First-principles data

MgCoSnO4 (Imma, no. 74) (at 300 K) was studied in r²SCAN+U, where its frequency at which the normalised accumulated lattice thermal conductivity for 100 nm crystallites reaches 50% equals 93 cm-1 and its frequency at which the normalised accumulated lattice thermal conductivity for 100 nm crystallites reaches 90% equals 262 cm-1.